Simulation summary

## AlIn$_{5}$As$_{3}$Sb$_{3}$ (P3m1, no. 156)
PET-MAD-S 1.6 (machine-learned potential) results
lowest optical phonon frequency at Γ (imaginary shown as negative): 24.93 cm-1

## Cs2AuICl6 (I4/mmm)
r2SCAN+rVV10 results
valence-band hole effective mass within the ab plane: 0.082 m0
hole effective mass along [001]: 0.96 m0

## AgY$_{2}$Mg, (110) thin film, thickness ~10 Å, Cu replacing the outermost Ag atoms
MS-B86bl results
calculated band gap: 0.0 eV

## Mo2Ni (I4/mmm)
r²SCAN results
average QTAIM charge of Mo: 0.24 e
average QTAIM charge of Ni: -0.47 e

## K3NaCd2F9 (P-3m1)
HSE results
calculated band gap in one spin channel: 6.74 eV

## Co$_{4}$Fe$_{3}$Ge (P4/mmm, no. 123), P = 4 GPa
GGA-PBEsol results
near-Fermi-level density of states (DOS, window half-width ≈ 0.2 eV): 0.782 states/eV per atom
spin polarization around the Fermi energy: -52.84 %
largest on-site spin moment: 2.787 Bohr magnetons

## Ag$_{3}$CoC$_{6}$N$_{6}$ (P$\bar{3}$1m, no. 162)
r²SCAN results
nearest-neighbour bond length d(C–N): 1.16 Å
nearest-neighbour bond length d(Co–C): 1.87 Å
nearest-neighbour bond length d(Ag–N): 2.03 Å

## Sn$_{3}$AlTi$_{5}$ (Pnma, no. 62)
r²SCAN results
calculated band gap: 0.0 eV

## MoWSe$_{2}$S$_{2}$ (P$\bar{6}$m2, no. 187), W monovacancy (VW), at the allowed chemical potentials that minimize its formation energy
r2SCAN+rVV10 with HSE06 band edges results
remark: further charges may be stable
defect formation energy ΔH$_{D}$,q (q = -1, E$_{F}$ = E$_{V}$): 4.93 eV
defect formation energy ΔH$_{D}$,q (q = -2, E$_{F}$ = E$_{V}$): 5.53 eV
defect formation energy ΔH$_{D}$,q (q = -3, E$_{F}$ = E$_{V}$): 6.99 eV
defect formation energy ΔH$_{D}$,q (q = -4, E$_{F}$ = E$_{V}$): 8.92 eV

## monoclinic HfO$_{2}$ (P2$_{1}$/c, no. 14), La–Cu complex (La$_{\mathrm{Hf}}$–Cu$_{\mathrm{i}}$)
HSE results
defect magnetic moment μ in the q = +2 state: 0 Bohr magnetons
defect magnetic moment μ in the q = +1 state: 1 Bohr magnetons
defect magnetic moment μ in the q = 0 state: 0 Bohr magnetons
defect magnetic moment μ in the q = -2 state: 0 Bohr magnetons

## SrCaCuP$_{2}$O$_{8}$ (P$\bar{1}$, no. 2), (001) surface, Sr-terminated, with 2 O beneath
r²SCAN results
empty surface state depth below E$_{C}$: 0.20 eV
isotropic surface stress f (tensile positive): -0.4 N/m

## Se (C2/m, no. 12)
r2SCAN + SOC results
spin splitting ΔE$_{VB}$: 0.00 meV
spin-splitting parameter α of the valence band: 0.00 eV Å
spin splitting of the conduction band: 0.00 meV
conduction band spin splitting parameter α$_{c}$: 0.00 eV Å

## Ni$_{5}$ZrO$_{10}$B$_{2}$ (Pmc2$_{1}$, no. 26)
r2SCAN+U results
calculated direct band gap: 1.96 eV

## In$_{2}$La$_{3}$Ge$_{4}$ (C2/m, no. 12)
WC results
near-Fermi-level density of states (DOS, window half-width ≈ 0.2 eV): 0.449 states/eV per atom

## Ga$_{4}$AsP$_{3}$ (P$\bar{4}$3m, no. 215), Mg incorporated on the Ga sublattice (MgGa)
HSE results
charge-state transition level (0/1−) referenced to the VBM: 0.05 eV
charge-state transition level (0/1−) under the CBM: 1.89 eV

## Ga$_{2}$InB$_{2}$As$_{5}$ (R3m, no. 160)
GGA-PBEsol results
formation energy from the elements: 0.1 eV/atom

## Cs$_{4}$Mo$_{5}$O$_{22}$P$_{2}$ (C222$_{1}$, no. 20)
r²SCAN results
nearest-neighbour bond length d(P–O): 1.50 Å
nearest-neighbour bond length d(Mo–O): 1.71 Å
nearest-neighbour bond length d(Cs–O): 2.95 Å

## TiTeSe$_{4}$ (P2/m, no. 10)
r2SCAN+rVV10 results
Ti 3d electron count per atom (filled states): 2.6
mean energy of the filled titanium 3d states measured from the valence band edge: -2.84 eV
Te 5s electron count per atom (filled states): 1.9
mean energy of the filled tellurium 5s states measured from the valence band edge: -12.07 eV
Te 5p electron count per atom (filled states): 3.2
Se 4p electron count per atom (filled states): 4.5

## Hf5Ga3 on Si(001)
r²SCAN results
interfacial energy γ: 0.31 J m⁻²

## SnTiCa$_{2}$Si$_{2}$O$_{10}$ (P$\bar{1}$, no. 2), P incorporated on the Si sublattice (PSi), at the allowed chemical potentials that minimize its formation energy
r2SCAN with HSE06 band edges results
remark: further charges may be stable
defect formation energy with E$_{F}$ halfway between the VBM and CBM: -0.49 eV

## CuHf$_{3}$ (Pm$\bar{3}$n, no. 223)
r²SCAN results
optical absorption per unit volume of a small spherical particle in water between 400 and 700 nm: 15 μm²/μm³
optical absorption per unit volume of a small spherical particle in water between 700 and 1350 nm: 3.8 μm²/μm³

## AlInLi$_{2}$S$_{2}$Se$_{2}$ (C2, no. 5)
HSE results
lowest optical phonon frequency at Γ (imaginary shown as negative): 82.84 cm-1

## Pt$_{3}$IrCa$_{2}$Si$_{4}$ (P$\bar{4}$m2, no. 115), neutral interstitial N atom (N$_{\mathrm{i}}$), supercell size: 30 atoms
r²SCAN results
near-Fermi-level density of states (DOS, window half-width ≈ 0.4 eV): 0.335 states/eV per atom

## KPO$_{3}$NH$_{3}$ (P2$_{1}$/c, no. 14), holes
r2SCAN + SOC results
remark: The holes are so heavy that they may hop rather than move in bands, which the calculation assumes
Seebeck coefficient (1e+18 cm⁻³ doping, 900 K): 843 μV K⁻¹
Seebeck coefficient (1e+19 cm⁻³ doping, 900 K): 645 μV K⁻¹
Seebeck coefficient (1e+20 cm⁻³ doping, 900 K): 446 μV K⁻¹
Seebeck coefficient (1e+21 cm⁻³ doping, 900 K): 244 μV K⁻¹